Simulation summary

1. CdMg2I6 (No. 12): r²SCAN+D3(BJ) cell volume V (18 atoms) 631.2 Å³, volume per atom 35.07 Å³
2. CuTa (No. 63): BEEF-vdW volume of the conventional unit cell (Z = 4) 122.8 Å³, volume per atom 15.35 Å³
3. Cs3SrCu2Br9 (P-3m1): r²SCAN+rVV10 volume of the conventional unit cell (15 atoms) 473.7 Å³
4. antimony trioxide (Sb2O3) (No. 227): r2SCAN volume of the conventional unit cell (80 atoms) 1442 Å³
5. MgZn2BeS4 (I-42m): r²SCANh cell volume (Z = 2) 301.3 Å³, volume per atom 18.83 Å³
6. Ni6GeTe2 (No. 107): r2SCAN unit-cell volume 258.8 Å³, number of atoms in the cell 18, volume per atom 14.38 Å³
7. Au2Y3Ge4 (No. 12): PET-OMat-S (machine-learned potential) cell volume V 389.1 Å³, number of atoms in the cell 18
8. C5H16ClN2O4PPd (No. 2): r²SCAN+rVV10 conventional cell volume (Z = 2) 555.0 Å³